First-principles data

Formula, Space group, Case, experiment, Theory, Remark, Result
rhombohedral Cs2PbSe2O8, #166, -, -, DFT-r2SCAN, -, CBM effective mass 0.62 m_e
Ba3CdN2O, P4/mmm, -, -, DFT-PBEsol, without LO-TO splitting, ω_max(Γ) 559 1/cm
B1 magnesium oxide, -, (F_O–F_O) defect complex, -, DFT-HSE06, -, (0/+2) thermodynamic transition level above the valence band edge 5.99 eV; (0/+2) thermodynamic transition level below the conduction band edge 0.55 eV
B1 lanthanum monosulfide, -, -, "Debye temperature 276 K (NaCl type, calorimetric, from specific heat at helium temperatures)", r2SCAN+rVV10, -, maximum phonon frequency 265 1/cm; average phonon frequency 174 1/cm; ΘD from the first moment of the phonon DOS 334 K; largest gap in the vibrational density of states (VDOS) 132 1/cm; zero-point energy (ZPE) 32.4 meV per atom; specific heat capacity at constant volume cV (T = 298 K) 0.272 J/g·K
orthorhombic AlPSe4, #23, T = 300 K, -, r2SCAN+rVV10, -, lattice thermal conductivity 3.2 W m⁻¹ K⁻¹; κ_lat without phonon-isotope scattering 3.3 W m⁻¹ K⁻¹; lattice thermal conductivity at a grain size of 100 nm 2.6 W m⁻¹ K⁻¹; thermal diffusivity of the lattice 2.4 mm²/s; isochoric heat capacity Cv 1.33 MJ/(m³ K); heat-capacity-weighted anharmonic linewidth-to-frequency ratio in percent 2.2
trigonal La5GdO8, #156, -, -, DFT-r2SCAN, -, stabilisation energy of spiral magnetic order with respect to the lowest-energy collinear order 0.0 meV per magnetic atom; turn angle per unit length of the magnetic spiral 0 ° per nm; angular deviation δθ from collinearity for the nearest twisted spin pair in the magnetic spiral 0.00 deg; fractional lowering of the spin-twist energy by competing exchange 55 %
orthorhombic Zr3Co4Ge4, #71, -, -, PET-OMat-S (machine-learned potential), without LO-TO splitting, ω_max(Γ) 294 1/cm
tetragonal FrZn4P3, #123, -, -, r2SCAN + SOC, -, depth of the split-off band below the valence-band maximum 0.10 eV; VB spin splitting 0.00 meV; spin-splitting coefficient αVB 0.00 eV Å; conduction-band spin splitting Δc 0.00 meV; conduction band spin splitting parameter αc 0.00 eV Å
Li3Rh2US6, C2/m, -, -, DFT-r2SCAN, -, energy above the convex hull 33 meV per atom; cohesive energy of the solid 4.47 eV atom⁻¹; ρ 5.33 g/cm3; energy of formation including the spin-orbit interaction -1.231 eV atom⁻¹
"hexagonal YSi2(10-10) on top of orthorhombic Bi2O2S(110), coincidence cell 3", -, -, -, r2SCAN+rVV10, -, minimum distance across the interface d_min 1.72 Å; interface dipole potential 1.31 eV
orthorhombic La3NbO7, #63, "V_O, site multiplicity 16, Wyckoff letter h, frac. coords 0.12 0.31 0.53", -, r2SCAN with HSE06 band edges, "further charges may be stable; The perfect crystal gains by a distortion that a defect or a carrier set off in another calculation, so it is probably unstable at 0 K, and these numbers are for the undistorted form", (+1/+2) thermodynamic transition level above the valence band edge 3.63 eV; (+1/+2) thermodynamic transition level below the conduction band edge 0.71 eV
GeSiAs, R-3m, -, -, DFT-HSE06, -, calculated energy band gap 0.42 eV